Computed values

r²SCAN+rVV10 predicts that Br2H6N2Sn (space group C2/m) has a unit-cell volume of 326.9 Å³, a number of atoms in the cell of 22 and a volume per atom of 14.86 Å³.
rigid-ion Morse (force field) gives Ca4CoNiO6 (space group C2/m) (remark: doubtful: it relaxed to a cell whose proportions differ from the given one's by over 8%) a unit-cell volume of 306.0 Å³ and a number of atoms in the cell of 24.